DFT results

Formula, Space group, Case, Method, Remark, Result
Cu2SiO3, Imm2, -, DFT (r2SCAN), -, N(E) within ~0.2 eV of EF 0.246 states/eV per atom
PtS2(0001)/CaAgP(0001), -, -, r2SCAN+rVV10, -, work of separation W_sep 0.71 J/m2; shortest nearest-neighbour distance across the interface 2.81 Å; interface dipole potential step ΔV 2.58 eV
erbium palladium silicide (ErPd2Si2), I4/mmm, -, DFT (r2SCAN), -, absorption cross section per unit volume of a small sphere in water from 400 to 700 nm 27 μm²/μm³; absorption cross section per unit volume of a small sphere in water from 700 to 1350 nm 5.7 μm²/μm³
magnesium gallium selenide (Mg2Ga2Se5), P-3m1, -, r2SCAN+D3(BJ), -, frequency of the lowest Γ-point optical mode (negative values denote imaginary frequencies) 28.05 cm⁻¹; directionally averaged lattice thermal conductivity κL at 300 K 5.793 W/mK; lattice contribution to the thermal conductivity normal to the c axis at 300 K 8.159 W/mK; lattice thermal conductivity in the c direction at 300 K 1.062 W/mK; lattice thermal conductivity (κxx + κyy + κzz)/3 at 300 K with one isotope per element 5.949 W/mK
Sc2Se3, Fddd, -, DFT (r2SCAN), -, elastic tensor component C11 87.8 GPa; elastic tensor component C12 27.3 GPa; elastic tensor component C13 33.4 GPa; elastic tensor component C22 107 GPa; elastic tensor component C23 20.6 GPa; elastic tensor component C33 108 GPa
Pnma LaRhO3(100) on Fm-3m AgCl(110), -, -, r2SCAN+rVV10 with HSE06 band edges, -, Ev(LaRhO3) - Ev(AgCl) 1.42 eV; Ec(LaRhO3) - Ec(AgCl) 1.21 eV
Ag2InGa2, C2/m, -, DFT (r2SCAN), -, principal component of the electric field gradient at the gallium site 4.06 ×10²¹ V/m²; EFG asymmetry parameter η at the Ga site 0.60; unsigned quadrupole coupling constant (QCC) of Ga 16.8 MHz; position of the highest-frequency peak in the gallium NQR spectrum 8.89 MHz
YScO3/LaGaO3 on SrTiO3(001), -, -, a dielectric-dependent hybrid+SOC, -, Ev(YScO3) - Ev(LaGaO3) 0.049 eV; calculated band gap Eg of YScO3 6.835 eV; calculated band gap Eg of LaGaO3 5.777 eV
amorphous Al40O60, -, C_{O} defect, hybrid DFT (HSE06), this method failed its lab check; a learned potential made the glass, site-to-site spread (1σ) of the (+2/-1) transition level above the valence band maximum 0.27 eV
Y-Au-Bi compound Y3Au3Bi4, I-43d, "Te_{Bi} defect, in the growth that favours it most", r2SCAN+rVV10 with HSE06 band edges, -, formation energy E_f of the defect with charge +1 for a Fermi level at the top of the valence band 0.36 eV; formation energy E_f of the defect with charge 0 for a Fermi level at the top of the valence band 1.10 eV
CoPdSe4, P2/m, -, r2SCAN+rVV10, -, elastic tensor component C46 -6.0 GPa
Hf2Zr4C3Sb3, C2/c, -, DFT (r2SCAN), -, "free-carrier plasma frequency 4.40 eV; root-mean-square Fermi velocity 5.34 ×10⁵ m/s; resistivity–mean free path product (ρλ) 14.3 ×10⁻¹⁶ Ω m²; ħω_p,min 3.39 eV; largest principal value of ωp 4.83 eV; ρλ along the most favorable axis 12.0 ×10⁻¹⁶ Ω m²"
strontium silver phosphide (SrAgP), P63/mmc, "V_{P} defect, in the growth that favours it most", r2SCAN with HSE06 band edges, -, formation energy E_f of the defect with charge +2 for a Fermi level at the top of the valence band 2.12 eV; formation energy E_f of the defect with charge +1 for a Fermi level at the top of the valence band 1.37 eV; formation energy E_f of the defect with charge 0 for a Fermi level at the top of the valence band 1.97 eV
rubidium rhodium sulfide (RbRh3S5), C2/m, -, DFT (r2SCAN), -, principal component of the electric field gradient at the rubidium site -5.27 ×10²¹ V/m²; EFG asymmetry parameter η at the Rb site 0.66; unsigned quadrupole coupling constant (QCC) of Rb 17.0 MHz; position of the highest-frequency peak in the rubidium NQR spectrum 9.11 MHz
Cs2IrBrCl5, I4mm, -, r2SCAN+rVV10, -, unsigned quadrupole coupling constant (QCC) of Br 319 MHz; position of the highest-frequency peak in the bromine NQR spectrum 159 MHz
C6H4Ag2N8, Pna21, -, r2SCAN+rVV10, -, n(Ag 4d) per atom summed over filled states 9.8; DOS-weighted average of E − E_VBM over occupied Ag 4d states -2.38 eV; n(C 2p) per atom summed over filled states 2.5; DOS-weighted average of E − E_VBM over occupied C 2p states -5.80 eV; n(N 2p) per atom summed over filled states 3.2; DOS-weighted average of E − E_VBM over occupied N 2p states -5.11 eV
yttrium tantalum sulfide (Y2TaS5), P-3, -, r2SCAN+rVV10, -, "max. atomic moment 0.34 μB; volume magnetization μ0M 0.00 T; lowest energy among non-FM spin configurations, referenced to FM -25 meV per magnetic atom"
Ga2SiSe, I-42d, Ni_{Ga} defect, r2SCAN with HSE06 band edges, further charges may be stable, ZPL energy for electron capture by the 0 charge state 0.97 eV; structural relaxation energy after a defect of charge 0 captures an electron 0.16 eV; avg. phonon energy (e⁻ capture at q = 0) 24 meV; lower bound on the electron–phonon coupling strength (Huang–Rhys S) for electron capture at defect charge 0 6.9; classical electron capture barrier ΔEb (initial charge 0) 0.99 eV; emission maximum assuming radiative electron capture by a center of charge 0 0.81 eV
vanadium nickel boride (V2NiB2), P4/mbm, -, DFT (r2SCAN), -, formation energy -0.65 eV atom⁻¹
Hf-Ir-In compound Hf5Ir2In4, Pbam, -, DFT (r2SCAN), -, average atomic basin volume of hafnium from Bader analysis 15.9 Å3; average atomic basin volume of iridium from Bader analysis 24.6 Å3; average atomic basin volume of indium from Bader analysis 23.5 Å3
Pd2Au3Sn2, C2/m, "(100) surface, 9.2 Å film", DFT (r2SCAN), doubtful, N(E) within ~0.2 eV of EF 0.267 states/eV per atom
scandium copper sulfide (Sc3CuS), Cmcm, -, DFT (r2SCAN), -, volume per atom 19.4 Å^3/atom
Zr12Nb3Ni15In10Bi5, C2, -, revTPSS, -, ρ 8.73 g cm⁻³; electronic DOS g(EF) 0.57 per eV per atom
Al3BC3, P63cm, -, r2SCAN+SOC, -, valence-band spin splitting 0.00 meV; conduction-band spin splitting Δc 0.00 meV